Simulation summary

compound & space group & system & method & remark & result \\
\hline
BeS & P4_2/mnm & uniaxial [001] strain of +1% & SevenNet-l3i5 (machine-learned potential) & - & energy relative to the unstrained cell 0.704 meV/atom; uniaxial stress, positive in tension 1.489 GPa \\
ordered Mg0.5Zn0.5O & P3m1 & +1% equibiaxial strain in (0001) & PET-OMat-S (machine-learned potential) & - & energy relative to the unstrained cell 1.502 meV/atom; mean in-plane stress, positive in tension 1.925 GPa \\
BiTeS & C2/m & uniaxial [010] strain of +2.4% & PBEsol & - & energy relative to the unstrained cell 2.173 meV/atom; uniaxial stress, positive in tension 1.003 GPa \\
SrRaSTe & R3m & uniaxial [0001] strain of +1% & PBEsol & - & energy relative to the unstrained cell 0.457 meV/atom; uniaxial stress, positive in tension 0.426 GPa \\
Zn3Al & R-3m & +3% biaxial (0001) strain at constant perpendicular cell length & r2SCAN & doubtful & energy relative to the unstrained cell 15.18 meV/atom \\
NaIn3P2Te2 & P-4m2 & -3% biaxial strain in the (001) plane, other dimensions held & r2SCAN+rVV10 & - & energy relative to the unstrained cell 17.48 meV/atom; mean in-plane stress, positive in tension -3.226 GPa \\
AgKO2 & C2/c & +1.5% equibiaxial strain in (001) & r2SCAN & - & energy relative to the unstrained cell 1.364 meV/atom; mean in-plane stress, positive in tension 0.710 GPa \\
Sb4O2S2TeSe & Cm & uniaxial [010] strain of +2% & r2SCAN+D3(BJ) & - & energy relative to the unstrained cell 2.845 meV/atom; uniaxial stress, positive in tension 1.916 GPa \\